{"formula": "dolomite-type CaSnB2O6", "case": "V_{O} defect", "xc": "r2SCAN with HSE06 band edges", "remark": "further charges may be stable", "300 K emission peak width (FWHM) for capture of a VBM hole by the 0 charge state [eV]": 0.89}
{"formula": "6H-perovskite CoBa3Sb2O9", "xc": "r2SCAN+U", "largest phonon frequency in the Brillouin zone [cm-1]": 757, "mean vibrational frequency [cm-1]": 298, "Debye temperature from the mean phonon frequency [K]": 573, "largest phonon band gap [cm-1]": 29, "ZPVE [meV/atom]": 55.5, "specific heat at constant volume at 298 K [J/g·K]": 0.355}
{"formula": "a-(GeO2)0.71(Ta2O5)0.29", "xc": "r2SCAN+rVV10", "remark": "a learned potential made the glass", "ρ [g/cm3]": 5.79}
{"formula": "In5Co2Mg4", "sg": "P2/m, monoclinic", "xc": "r²SCAN", "magnetic moment per atom [μ_B/atom]": 0.0}
{"formula": "Sn2GaBa3O9", "sg": "P-3m1, trigonal", "case": "119Sn Mössbauer spectrum", "xc": "r²SCAN", "Sn isomer shift relative to CaSnO3 or SnO2 [mm/s]": 0.06, "Sn quadrupole splitting [mm/s]": 0.01, "zz component of the Sn electric-field-gradient tensor in its principal axis system [×10²¹ V/m²]": -0.148, "electric field gradient asymmetry η at the tin nucleus": 0.00}
{"formula": "Co8O16TeAs2", "sg": "P21/c, monoclinic", "xc": "r2SCAN+U", "mass density [g/cm3]": 5.49}
{"formula": "Np3LiRb4O12", "sg": "Im-3m, cubic", "xc": "r²SCAN", "energy above the ground-state hull [meV/atom]": 6, "energy of cohesion [eV per atom]": 5.28, "mass density [g/cm3]": 6.51, "energy of formation including the spin-orbit interaction [eV per atom]": -2.734}
{"formula": "C10H12N6O2", "sg": "P21/c, monoclinic", "xc": "r2SCAN+rVV10", "volume [A^3/atom]": 9}